DFT results

TiSi2(010) (Cmcm)/rhombohedral AgScO2(01-12) stack; r2SCAN+rVV10 with HSE06 band edges (remark: this method failed a lab check: a barrier's change between two metals on one substrate); n-type barrier height 0.904 eV; p-type barrier height 2.62 eV
ZnCu2Pd6 (space group Fmmm); r²SCAN; average Bader volume per Pd atom 15.5 Å³; average Bader volume per Cu atom 10.9 Å³; average Bader volume per Zn atom 10.6 Å³
MoNb2Te4 (space group P21/m); r2SCAN+rVV10; largest atom-resolved magnetic moment 0.78 μ_B; saturation magnetisation μ_0M_s 0.00 T; unsigned degree of spin polarisation at E_F 0.00 %; energy change from FM to the most stable non-FM ordering -52 meV per magnetic atom
Ag2Au3In (space group Pmmn); r²SCAN; Ag 4d PDOS per atom integrated over occupied states 9.8; Ag 4d-band center vs. E_F (occupied states) -4.99 eV; Au 5d PDOS per atom integrated over occupied states 9.7; Au 5d-band center vs. E_F (occupied states) -4.51 eV; In 5s PDOS per atom integrated over occupied states 1.4; In 5s-band center vs. E_F (occupied states) -6.07 eV
gadolinium scandate (GdScO3) (space group R-3); r²SCAN; effective mass of electrons 4.40 m_e
P63/mcm Ti5Si3(0001) on P42/nmc HfO2(101); r2SCAN+rVV10 with HSE06 band edges (remark: this method failed a lab check: a barrier's change between two metals on one substrate); n-type barrier height 1.42 eV; p-type barrier height 4.88 eV
KNi(N2HS2)(CN)2 (space group P21/c); r2SCAN+rVV10; effective mass of electrons 1.90 m_e
C13H15CuN3O6S (space group P-1); r2SCAN+rVV10; onset of opposite-spin states below the top of the valence band 0.33 eV; E_CBM(opposite spin) − E_CBM 0.10 eV